Calculated properties

AgNi4Zn5 (No. 123)
functional: PBEsol+DMFT
electronic specific heat coefficient C_el/T: 9.47 mJ/(mol K²)

Hf3NbFe8 (No. 160)
functional: r2SCAN
convex hull distance ΔE_hull: 5 meV per atom
cohesive energy: 5.43 eV per atom
total density of states (TDOS) at E_F: 0.55 per eV per atom
bare Sommerfeld coefficient: 15.7 mJ/(mol K²)
volumetric mass density: 10.43 g cm⁻³
energy of formation including the spin-orbit interaction: -0.197 eV per atom

CsRb2ThBr8 (P2/m)
functional: r²SCAN+rVV10
convex hull distance ΔE_hull: 37 meV per atom
cohesive energy: 3.57 eV per atom
total density of states (TDOS) at E_F: 0.05 per eV per atom
bare Sommerfeld coefficient: 1.3 mJ/(mol K²)
volumetric mass density: 4.46 g cm⁻³
energy of formation including the spin-orbit interaction: -1.853 eV per atom

PuHfH4 (No. 123)
functional: r2SCAN
convex hull distance ΔE_hull: 21 meV per atom
cohesive energy: 3.72 eV per atom
total density of states (TDOS) at E_F: 0.25 per eV per atom
bare Sommerfeld coefficient: 3.54 mJ/(mol K²)
volumetric mass density: 11.42 g cm⁻³
energy of formation including the spin-orbit interaction: -0.560 eV per atom

La3Te4 (No. 220)
functional: r²SCAN+rVV10
lattice vibrational entropy at 50 K: 59.5 J/(mol K)
lattice vibrational entropy at 100 K: 147.7 J/(mol K)
lattice vibrational entropy at 200 K: 259.0 J/(mol K)
lattice vibrational entropy at 298 K: 326.9 J/(mol K)
lattice vibrational entropy at 600 K: 448.0 J/(mol K)
lattice vibrational entropy at 1000 K: 536.9 J/(mol K)

SrPdZn4 (No. 51)
functional: r2SCAN
convex hull distance ΔE_hull: 90 meV per atom
cohesive energy: 2.28 eV per atom
total density of states (TDOS) at E_F: 0.42 per eV per atom
bare Sommerfeld coefficient: 5.94 mJ/(mol K²)
volumetric mass density: 6.40 g cm⁻³

MgNi6Ga5 (No. 65)
functional: r2SCAN
convex hull distance ΔE_hull: 26 meV per atom
cohesive energy: 4.01 eV per atom
total density of states (TDOS) at E_F: 0.43 per eV per atom
bare Sommerfeld coefficient: 12.1 mJ/(mol K²)
volumetric mass density: 8.26 g cm⁻³

Sc5Rh4Ir (No. 123)
functional: r2SCAN
convex hull distance ΔE_hull: 4 meV per atom
cohesive energy: 5.99 eV per atom
total density of states (TDOS) at E_F: 0.26 per eV per atom
bare Sommerfeld coefficient: 6.1 mJ/(mol K²)
volumetric mass density: 8.32 g cm⁻³
energy of formation including the spin-orbit interaction: -1.079 eV per atom